DFT results

r2SCAN predicts that YCu5Zn7 (Imm2) has a real part of the dielectric constant at a wavelength of 633 nm of -15 and an absorptive part ε_2 of the complex permittivity for 633 nm light of 14.
r2SCAN gives orthorhombic CCo₂Pr₂Si (Immm) a real part of the dielectric constant at a wavelength of 633 nm of 1.5 and an absorptive part ε_2 of the complex permittivity for 633 nm light of 18.
r2SCAN gives TiPd2Cu2 (C2/m) a real part of the dielectric constant at a wavelength of 633 nm of 3.2 and an absorptive part ε_2 of the complex permittivity for 633 nm light of 25.
r2SCAN predicts that tetragonal Ir₄Sn₃Sr₂Zn (P4̄m2) has a real part of the dielectric constant at a wavelength of 633 nm of -2.7 and an absorptive part ε_2 of the complex permittivity for 633 nm light of 20.
r2SCAN predicts that orthorhombic CoVZr (Imma) has a real part of the dielectric constant at a wavelength of 633 nm of -2.4 and an absorptive part ε_2 of the complex permittivity for 633 nm light of 31.
r2SCAN predicts that SrPt2InSn (P21/m) has a real part of the dielectric constant at a wavelength of 633 nm of -11 and an absorptive part ε_2 of the complex permittivity for 633 nm light of 15.
r2SCAN gives orthorhombic BaSr₂Zn₄ (Immm) a real part of the dielectric constant at a wavelength of 633 nm of -11 and an absorptive part ε_2 of the complex permittivity for 633 nm light of 8.3.
r2SCAN predicts that tetragonal Pd₆ScY (P4/mmm) has a real part of the dielectric constant at a wavelength of 633 nm of 21 and an absorptive part ε_2 of the complex permittivity for 633 nm light of 17.
r2SCAN predicts that tetragonal ordered SrGa₁.₅Al₂.₅ (P4̄m2) has a real part of the dielectric constant at a wavelength of 633 nm of 7.4 and an absorptive part ε_2 of the complex permittivity for 633 nm light of 33.
r2SCAN gives orthorhombic CoNiPtTi (Pmmm) a real part of the dielectric constant at a wavelength of 633 nm of 7.3 and an absorptive part ε_2 of the complex permittivity for 633 nm light of 56.
r2SCAN gives FeZn3 (Pm-3m) a real part of the dielectric constant at a wavelength of 633 nm of 3.3 and an absorptive part ε_2 of the complex permittivity for 633 nm light of 17.
r2SCAN gives tetragonal As₂IrRhSr (I4̄m2) a real part of the dielectric constant at a wavelength of 633 nm of 4.5 and an absorptive part ε_2 of the complex permittivity for 633 nm light of 11.
r2SCAN gives rhombohedral Ca₃InPt₈ (R3m) a real part of the dielectric constant at a wavelength of 633 nm of -2.6 and an absorptive part ε_2 of the complex permittivity for 633 nm light of 21.
r2SCAN predicts that orthorhombic Cu₂InMg₆ (Immm) has a real part of the dielectric constant at a wavelength of 633 nm of -29 and an absorptive part ε_2 of the complex permittivity for 633 nm light of 17.
r2SCAN+rVV10 predicts that RhV2S6 (C2/m) has a real part of the dielectric constant at a wavelength of 633 nm of 8.0 and an absorptive part ε_2 of the complex permittivity for 633 nm light of 12.
r2SCAN predicts that hexagonal ordered ZrSb₀.₂₅As₀.₅P₀.₂₅ (P6̄m2) has a real part of the dielectric constant at a wavelength of 633 nm of -3.1 and an absorptive part ε_2 of the complex permittivity for 633 nm light of 17.
r2SCAN predicts that tetragonal CuFe₄Ti₅ (P4/mmm) has a real part of the dielectric constant at a wavelength of 633 nm of 7.1 and an absorptive part ε_2 of the complex permittivity for 633 nm light of 26.
r2SCAN gives monoclinic AlZn (Cm) a real part of the dielectric constant at a wavelength of 633 nm of -20 and an absorptive part ε_2 of the complex permittivity for 633 nm light of 30.
r2SCAN gives orthorhombic Au₃Ba₈In₂ (Cmmm) a real part of the dielectric constant at a wavelength of 633 nm of -1.6 and an absorptive part ε_2 of the complex permittivity for 633 nm light of 5.8.
r2SCAN predicts that orthorhombic AuNb₆Pd (Cmmm) has a real part of the dielectric constant at a wavelength of 633 nm of -18 and an absorptive part ε_2 of the complex permittivity for 633 nm light of 31.
r2SCAN+rVV10 predicts that rhombohedral Po₂SSb₂ (R3̄m) has a real part of the dielectric constant at a wavelength of 633 nm of 14 and an absorptive part ε_2 of the complex permittivity for 633 nm light of 48.
r2SCAN gives rhombohedral N₈NbY₃Zr₃ (R3̄m) a real part of the dielectric constant at a wavelength of 633 nm of 2.9 and an absorptive part ε_2 of the complex permittivity for 633 nm light of 0.89.
r2SCAN gives Hf6Zn5Al (Immm) a real part of the dielectric constant at a wavelength of 633 nm of 4.2 and an absorptive part ε_2 of the complex permittivity for 633 nm light of 30.
r2SCAN predicts that tetragonal GeIn₃Pt₁₂ (P4/mmm) has a real part of the dielectric constant at a wavelength of 633 nm of 7.3 and an absorptive part ε_2 of the complex permittivity for 633 nm light of 44.